Computed values

Calculations on triclinic C14H13N5O5 in P-1 with r2SCAN+rVV10 shifted to the HSE06 gap yield a refractive index at 589 nm in a direction 32° from the b axis of 1.50, a refractive index at 589 nm in a direction 25° from the a axis of 1.94 and a refractive index n for 589 nm light polarised at 30° to the c axis of 2.86.
With DFT (r2SCAN), we obtain for orthorhombic Ca3Ag6In5 in Immm a density of states at the Fermi level of 0.41 per eV per atom.
Calculations on orthorhombic Mn2TiO6 in Pnc2 with r2SCAN+U yield a mass per unit volume of 4.91 g/cm³ and an E_hull (compound itself excluded from the hull) of 23 meV atom⁻¹.
Calculations on orthorhombic Cd2ZnSe2S in Cmc2_1 with DFT (r2SCAN) yield a NLO coefficient d_powder of 10.3 pm/V, a max. d_SHG (all polarizations parallel) of 19.3 pm/V and a Miller's ratio of 0.079 pm/V.
Calculations on tetragonal FePt2Cu in I4/mmm with DFT (r2SCAN) yield a calculated band gap E_g of 0.00 eV.
With r2SCAN+rVV10, we obtain for R32 Ni3Se2(10-11) on P213 CoSi(110) an ideal work of separation (W_sep) of 1.85 J/m^2, a minimum interfacial distance of 2.26 Å and a ΔΦ (film relative to the substrate) of -0.48 eV.
With DFT (r2SCAN), we obtain for monoclinic CuZnSi2O6 in C2/c an electron effective mass at 7° from the a axis of 11 m_0 and an electron effective mass along the b axis of 11 m_0.
With DFT (r2SCAN), we obtain for monoclinic ScCu2Si3 in C2/m a 400–700 nm absorption cross section per volume of a sphere in water in the small-particle limit of 11 μm²/μm³ and a 700–1350 nm absorption cross section per volume of a sphere in water in the small-particle limit of 4.4 μm²/μm³.